DFT results

Q: What does r2SCAN + spin-orbit coupling give for p-type conduction in AlGeO₃ (space group P3̄1m, no. 162)?
A: The Seebeck coefficient at 600 K (doping 1e+18 per cm³) is 610 μV/K, the Seebeck coefficient at 600 K (doping 1e+19 per cm³) is 413 μV/K, the Seebeck coefficient at 600 K (doping 1e+20 per cm³) is 229 μV/K and the Seebeck coefficient at 600 K (doping 1e+21 per cm³) is 117 μV/K.

Q: What does HSE06 + spin-orbit coupling give for conduction electrons in potassium metaborate (space group R3̄c, no. 167)?
A: The Seebeck coefficient at 600 K (doping 1e+18 per cm³) is -514 μV/K, the Seebeck coefficient at 600 K (doping 1e+19 per cm³) is -318 μV/K and the Seebeck coefficient at 600 K (doping 1e+20 per cm³) is -139 μV/K.

Q: What does HSE06 + spin-orbit coupling give for p-type conduction in zinc gallium oxide (space group Imma, no. 74)?
A: The Seebeck coefficient at 600 K (doping 1e+18 per cm³) is 787 μV/K, the Seebeck coefficient at 600 K (doping 1e+19 per cm³) is 589 μV/K, the Seebeck coefficient at 600 K (doping 1e+20 per cm³) is 390 μV/K and the Seebeck coefficient at 600 K (doping 1e+21 per cm³) is 189 μV/K.

Task: estimate the r2SCAN + spin-orbit coupling result for holes in Sr3SiO5 (space group P4/ncc).
Answer: Seebeck coefficient at 600 K (doping 1e+18 per cm³) 843 μV/K, Seebeck coefficient at 600 K (doping 1e+19 per cm³) 644 μV/K, Seebeck coefficient at 600 K (doping 1e+20 per cm³) 446 μV/K and Seebeck coefficient at 600 K (doping 1e+21 per cm³) 247 μV/K